hexagonal KCuSe [P63/mmc] | r²SCAN | cell volume (Z = 2) 144.5 Å³
ω-titanium | PBEsol | unit cell volume 49.16 Å³ | number of atoms in the cell 3 | volume per atom 16.39 Å³
monoclinic GdScGe2O7 [C2] | r²SCAN | unit cell volume (22 atoms) 291.5 Å³
tetragonal Pt5CdP [P4/mmm] | r²SCAN | cell volume V 109.9 Å³ | number of formula units Z 1
trigonal ordered CuTe0.5Se0.5 [P3m1] | LDA | unit cell volume 243.9 Å³ | number of atoms in the cell 12
β-tin elemental silicon [I41/amd] | LDA | unit cell volume 59.54 Å³ | number of atoms in the cell 4
In5P3Sb2 [I-4m2] | r²SCAN | unit cell volume (20 atoms) 585.7 Å³ | volume per atom 29.28 Å³
Nb2Te [P4/nmm] | vdW-DF3-opt2 | unit cell volume 128.2 Å³ | number of formula units Z 2
rhombohedral TlUF6 [R-3] | r²SCAN | unit cell volume (hexagonal axes, 24 atoms) 405.7 Å³
Li3Zn2SbO6 [C2/m] | r2SCANh | cell volume V 228.5 Å³ | number of atoms in the cell 24
monoclinic PdNiGeSi [Pm] | r2SCAN+rVV10 | unit cell volume 111.1 Å³ | number of atoms in the cell 8 | volume per atom 13.89 Å³
tetragonal BaSrF4 [P4/nmm] | LDA | unit-cell volume 199.2 Å³ | number of formula units Z 2